SCAN+rVV10 predicts that C7H8Se [P21, no. 4] (under 2 GPa) has a theoretical minimum direct band gap of 3.097 eV.
In the lab, GaSb (F-43m) shows a cohesive energy of 138.9 kcal/mol. In the lab, GaSb (zincblende, F-43m) shows a density of 5610 kg/m³ (298 K). r2SCAN gives wurtzite GaSb [P63mc] a crystal density of 5.52 g/cc, a formation energy with respect to competing phases of 12 meV per atom and an E_coh of 2.92 eV per atom.
r2SCAN gives N1 P3 Sc8 Se4 [R-3m, no. 166] (remark: metallic, and in good metals electrons carry most of the heat) a B/G of 1.43, a longitudinal wave velocity of 6.69 km/s, a speed of sound (transverse waves) of 4.02 km/s, an average elastic wave velocity v_m of 4.45 km/s, a Debye temp. of 500 K and a κ_min of 1.2 W/(m·K).
MACE-MPA-0 (machine-learned potential) gives Ag3 Au1 Cu1 [C2/c, no. 15] an elastic-constant Debye temperature T_D of 193.7 K.
r2SCAN predicts that La2 Ni1 Pt4 Sn3 [P-4m2, no. 115] has an electronic DOS at the Fermi energy of 0.71 per eV per atom.
r2SCAN gives As1 Hf1 Mo1 [P-62m, no. 189] a root-mean-square Fermi velocity of 0.32 ×10⁶ m/s, a logarithmic moment ω_ln of the Eliashberg function of 17 meV, an α²F(ω)/ω-weighted RMS phonon energy of 20 meV, an electron-phonon coupling constant λ times mean square phonon energy of 140 meV², an energy below which phonons contribute 50% of the EPC constant λ of 19 meV and a high-energy cut-off of the phonon spectrum of 42 meV.
r2SCAN+rVV10 predicts that C14H18O12S2Zn (021) [P-1, no. 2] (outermost layer O, subsurface 3 H) has an E − E_VBM of occupied surface states of 0.23 eV and an azimuthally averaged tensile surface stress of 0.6 N/m.
r2SCAN+rVV10 with HSE06 band edges gives tetragonal cadmium silicon arsenide (101) on a cubic germanium telluride (110) substrate, lattice match 2 a valence band lineup (film measured from the substrate) of -0.772 eV and a conduction band lineup (film measured from the substrate) of 0.400 eV.